When iron(II) titanate [Cc, No. 9] is calculated with hybrid DFT (HSE06), the maximum absolute local magnetic moment on Fe (atomic-sphere integration) is 3.41 μB. Measurements on FeTiO3 (ilmenite, R-3) find an ordered moment of 4 μB (for Fe). When Tl2HgMnBr6 [P-1] is calculated with hybrid DFT (HSE06), the maximum absolute local magnetic moment on Mn (atomic-sphere integration) is 4.50 μB. We ran hybrid DFT (HSE06) on CsW₃Cl₉ [P3̄, No. 147] and found that its maximum absolute local magnetic moment on W (atomic-sphere integration) is 0.97 μB. When Cs₂KVOF₅ [I4mm, No. 107] is calculated with hybrid DFT (HSE06), the maximum absolute local magnetic moment on V (atomic-sphere integration) is 0.74 μB. When Na₂CeAu₂Se₄ [C2/m, No. 12] is calculated with hybrid DFT (HSE06), the maximum absolute local magnetic moment on Ce (atomic-sphere integration) is 0.86 μB. We ran hybrid DFT (HSE06) on Ti₉Te₁₆ [P2/m, No. 10] and found that its maximum absolute local magnetic moment on Ti (atomic-sphere integration) is 1.01 μB. When Cs₂KFeF₆ [Fm3̄m, No. 225] is calculated with hybrid DFT (HSE06), the maximum absolute local magnetic moment on Fe (atomic-sphere integration) is 4.13 μB. When Tl₂CoBr₄ [P2₁/m, No. 11] is calculated with hybrid DFT (HSE06), the maximum absolute local magnetic moment on Co (atomic-sphere integration) is 2.59 μB. We ran hybrid DFT (HSE06) on Rb₃RuF₆ [P1̄, No. 2] and found that its maximum absolute local magnetic moment on Ru (atomic-sphere integration) is 0.66 μB. We ran hybrid DFT (HSE06) on SrAg₂MnCl₆ [R3̄, No. 148] and found that its maximum absolute local magnetic moment on Mn (atomic-sphere integration) is 4.51 μB. When Cu₃Fe₄AmO₁₂ [Im3̄, No. 204] is calculated with hybrid DFT (HSE06), the maximum absolute local magnetic moment on Am (atomic-sphere integration) is 5.59 μB and the maximum absolute local magnetic moment on Fe (atomic-sphere integration) is 3.97 μB. When Sr₃Mn₂AmO₈ [Amm2, No. 38] is calculated with hybrid DFT (HSE06), the maximum absolute local magnetic moment on Am (atomic-sphere integration) is 5.45 μB and the maximum absolute local magnetic moment on Mn (atomic-sphere integration) is 3.08 μB. When CsCaTiBr₆ [C2, No. 5] is calculated with hybrid DFT (HSE06), the maximum absolute local magnetic moment on Ti (atomic-sphere integration) is 0.87 μB. When Mo2NCl7 [P-1] is calculated with hybrid DFT (HSE06), the maximum absolute local magnetic moment on Mo (atomic-sphere integration) is 0.88 μB and the maximum absolute local magnetic moment on N (atomic-sphere integration) is 0.23 μB. We ran hybrid DFT (HSE06) on TlCoSbCl₆ [P312, No. 149] and found that its maximum absolute local magnetic moment on Co (atomic-sphere integration) is 2.69 μB. When BaMo₂O₃(PO₄)(P₂O₇) [Cc, No. 9] is calculated with hybrid DFT (HSE06), the maximum absolute local magnetic moment on Mo (atomic-sphere integration) is 0.38 μB. When RhO(PO₄) [C2/c, No. 15] is calculated with hybrid DFT (HSE06), the maximum absolute local magnetic moment on Rh (atomic-sphere integration) is 0.72 μB and the maximum absolute local magnetic moment on O (atomic-sphere integration) is 0.66 μB. We ran hybrid DFT (HSE06) on K₃NiO₂ [P4₂/mnm, No. 136] and found that its maximum absolute local magnetic moment on Ni (atomic-sphere integration) is 0.90 μB. When Mg₁₁Mn₂O₁₃ [Immm, No. 71] is calculated with hybrid DFT (HSE06), the maximum absolute local magnetic moment on Mn (atomic-sphere integration) is 4.16 μB. We ran hybrid DFT (HSE06) on Li₄FeW₂SbO₁₂ [P1, No. 1] and found that its maximum absolute local magnetic moment on Fe (atomic-sphere integration) is 4.00 μB. We ran hybrid DFT (HSE06) on NiTeF₂ [R3̄m, No. 166] and found that its maximum absolute local magnetic moment on Ni (atomic-sphere integration) is 1.76 μB. When TlTiSnCl₆ [C2/c, No. 15] is calculated with hybrid DFT (HSE06), the maximum absolute local magnetic moment on Ti (atomic-sphere integration) is 0.82 μB. We ran hybrid DFT (HSE06) on RaN [C2/m, No. 12] and found that its maximum absolute local magnetic moment on N (atomic-sphere integration) is 0.25 μB. When MgFeSn₂O₆ [P1, No. 1] is calculated with hybrid DFT (HSE06), the maximum absolute local magnetic moment on Fe (atomic-sphere integration) is 3.43 μB.